At the MACE-MPA-0 (machine-learned potential) level, TaNbV2O10 in Pm shows a unit cell volume of 190.4 Å³ and a number of formula units Z of 1. According to r2SCAN+rVV10, GaAl2Sb3 in Imm2 has a unit cell volume (36 atoms) of 1042 Å³. At the r2SCAN+rVV10 level, Ho$_4$Sb$_3$Te in Pmmm shows a unit cell volume of 230.0 Å³, a number of formula units Z of 1 and a volume per atom of 28.75 Å³. At the HSE06 hybrid DFT level, ZrGeSb in P4/nmm shows a unit cell volume (6 atoms) of 125.2 Å³. At the r2SCAN meta-GGA level, PtTi3N2 in P63/mmc shows a unit cell volume (Z = 2) of 139.7 Å³. According to SevenNet-l3i5 (machine-learned potential), LaYRu$_2$Co$_2$B$_4$ in C222 has a unit cell volume (20 atoms) of 275.8 Å³. According to r2SCAN meta-GGA, Rb$_2$Co$_2$O$_5$ in Cccm has a unit cell volume of 720.0 Å³, a number of atoms in the cell of 36 and a volume per atom of 20.00 Å³. According to DFT (PBEsol), Ni$_9$In$_2$GaN$_3$ in P$\bar{3}$m1 has a unit cell volume (15 atoms) of 163.5 Å³ and a volume per atom of 10.90 Å³. At the DFT (PBE) level, Li$_2$WO$_4$ in I$\bar{4}$2d shows a unit cell volume of 366.2 Å³, a number of atoms in the cell of 28 and a volume per atom of 13.08 Å³. According to optB88-vdW, HfMoC in Fmmm has a unit cell volume (24 atoms) of 315.4 Å³. At the r2SCAN meta-GGA level, Ba$_{20}$Bi$_3$Sc$_8$O$_{28}$ in Pmmm shows a unit cell volume of 1215 Å³ and a number of formula units Z of 1. According to HSE06 hybrid DFT, CuIn$_2$PS$_2$ in I$\bar{4}$m2 has a unit cell volume of 275.0 Å³ and a number of atoms in the cell of 12.